First-principles data

Calculations on a-ZrO₂ covered by Sn₃W with r2SCAN (remark: a learned potential made the glass; this method failed a lab check: effective work function on HfO₂) yield a metal gate effective work function of 4.272 eV.

Calculations on a-Al₂O₃ covered by largely disordered PbZr with r2SCAN (remark: a learned potential made the glass; this method failed its lab check) yield a metal gate effective work function of 3.412 eV.

Calculations on crystalline W3Sc on amorphous HfSiO4 with 4.5 O/nm² between them with r2SCAN (remark: a learned potential made the glass; this method failed its lab check) yield a metal gate effective work function of 4.185 eV.

Calculations on a-ZrO₂ covered by V₃Al with r2SCAN (remark: a learned potential made the glass; this method failed a lab check: effective work function on HfO₂) yield a metal gate effective work function of 3.849 eV.

Calculations on a-SiO₂ covered by Nb₃Fe with r2SCAN (remark: a learned potential made the glass) yield a metal gate effective work function of 3.96 eV, a work function Φ of the detached electrode of 3.75 eV and an unrelaxed work of separation of 2.10 J m-2.

With r2SCAN, we obtain for a-HfO₂ covered by crystalline HfTaN₂ (remark: a learned potential made the glass; this method failed its lab check) a metal gate effective work function of 3.982 eV.

Calculations on a-HfSiO₄ covered by crystalline Ti, with 4.5 O/nm² at the interface with r2SCAN (remark: a learned potential made the glass; this method failed its lab check) yield a metal gate effective work function of 3.929 eV.

With r2SCAN, we obtain for Lu3Al on amorphous Al2O3 (remark: a learned potential made the glass; this method failed a lab check: effective work function on HfO₂) a metal gate effective work function of 3.46 eV.

Calculations on a-Al₂O₃ covered by crystalline AlNi with r2SCAN (remark: a learned potential made the glass; this method failed its lab check) yield a metal gate effective work function of 4.142 eV.

Calculations on a-SiO₂ covered by LaMn with r2SCAN (remark: a learned potential made the glass) yield a metal gate effective work function of 3.15 eV, a work function Φ of the detached electrode of 2.63 eV and an unrelaxed work of separation of 2.01 J m-2.

With r2SCAN, we obtain for Ag3Ni on amorphous Al2O3 (remark: a learned potential made the glass; this method failed a lab check: effective work function on HfO₂) a metal gate effective work function of 4.168 eV.

Calculations on crystalline CuRu on amorphous HfSiO4 with 7 O/nm² between them with r2SCAN (remark: a learned potential made the glass; this method failed its lab check) yield a metal gate effective work function of 5.846 eV.

Calculations on crystalline Ta3W on amorphous Al2O3 with r2SCAN (remark: a learned potential made the glass; this method failed its lab check) yield a metal gate effective work function of 4.244 eV.

Calculations on a-SiO₂ covered by Co₃Ti with r2SCAN (remark: a learned potential made the glass) yield a metal gate effective work function of 4.097 eV and a work function Φ of the detached electrode of 3.858 eV.

Calculations on a-SiO₂ covered by LaZr with r2SCAN (remark: a learned potential made the glass) yield a metal gate effective work function of 3.195 eV and a work function Φ of the detached electrode of 2.649 eV.

With r2SCAN, we obtain for a-ZrO₂ covered by largely disordered Mg, with 2 O/nm² at the interface (remark: a learned potential made the glass; this method failed its lab check) a metal gate effective work function of 3.367 eV.

With r2SCAN, we obtain for a-HfSiO₄ covered by Pt₃Co (remark: a learned potential made the glass; this method failed a lab check: effective work function on HfO₂) a metal gate effective work function of 5.32 eV.

Calculations on a-HfO₂ covered by crystalline TaZr, with 4.5 O/nm² at the interface with r2SCAN (remark: a learned potential made the glass; this method failed its lab check) yield a metal gate effective work function of 3.637 eV.

Calculations on a-HfO₂ covered by crystalline NbC with r2SCAN (remark: a learned potential made the glass; this method failed its lab check) yield a metal gate effective work function of 4.048 eV.

Calculations on a-ZrO₂ covered by W₃Fe with r2SCAN (remark: a learned potential made the glass; this method failed a lab check: effective work function on HfO₂) yield a metal gate effective work function of 4.009 eV.